Simulation summary

F19Ga3Pb5 [No. 108]
functional: r²SCAN
Bader partial charge averaged over Pb sites: 1.65 e
Bader partial charge averaged over Ga sites: 2.19 e
Bader partial charge averaged over F sites: -0.78 e

Nb2NiPd9 [No. 123]
functional: r²SCAN
Bader partial charge averaged over Nb sites: 1.53 e
Bader partial charge averaged over Ni sites: 0.33 e
Bader partial charge averaged over Pd sites: -0.38 e

Cu2MnO8P2 [No. 1]
functional: r2SCAN+U
Bader partial charge averaged over Cu sites: 1.30 e
Bader partial charge averaged over Mn sites: 1.61 e
Bader partial charge averaged over P sites: 3.87 e
Bader partial charge averaged over O sites: -1.49 e

AlCu2Pt2Ti2Zn [No. 115]
functional: r²SCAN
Bader partial charge averaged over Ti sites: 1.51 e
Bader partial charge averaged over Pt sites: -2.18 e
Bader partial charge averaged over Cu sites: -0.37 e
Bader partial charge averaged over Zn sites: 0.26 e
Bader partial charge averaged over Al sites: 1.82 e

BaBiPt2Sn [No. 11]
functional: r2SCAN+rVV10
Bader partial charge averaged over Ba sites: 1.31 e
Bader partial charge averaged over Pt sites: -1.09 e
Bader partial charge averaged over Sn sites: 0.62 e
Bader partial charge averaged over Bi sites: 0.24 e

Ba11In6O3 [No. 140]
functional: r²SCAN
Bader partial charge averaged over Ba sites: 1.15 e
Bader partial charge averaged over In sites: -1.37 e
Bader partial charge averaged over O sites: -1.50 e

In2IrMgO6 [No. 146]
functional: r²SCAN
Bader partial charge averaged over Mg sites: 1.76 e
Bader partial charge averaged over In sites: 1.94 e
Bader partial charge averaged over Ir sites: 1.76 e
Bader partial charge averaged over O sites: -1.23 e

CoIr [No. 187]
functional: r²SCAN
Bader partial charge averaged over Co sites: 0.42 e
Bader partial charge averaged over Ir sites: -0.42 e

Ca6N2Te3 [No. 167]
functional: r2SCAN+rVV10
Bader partial charge averaged over Ca sites: 1.42 e
Bader partial charge averaged over N sites: -1.99 e
Bader partial charge averaged over Te sites: -1.52 e

ordered NaI0.5Cl0.5 [No. 166]
functional: r2SCAN+rVV10
Bader partial charge averaged over Na sites: 0.87 e
Bader partial charge averaged over I sites: -0.85 e
Bader partial charge averaged over Cl sites: -0.90 e

MnTeSe [F-43m]
functional: r²SCAN
Bader partial charge averaged over Mn sites: 1.01 e
Bader partial charge averaged over Te sites: -0.29 e
Bader partial charge averaged over Se sites: -0.71 e

Pt9AuSn2 [P4/mmm]
functional: r²SCAN
Bader partial charge averaged over Pt sites: -0.29 e
Bader partial charge averaged over Au sites: 0.03 e
Bader partial charge averaged over Sn sites: 1.27 e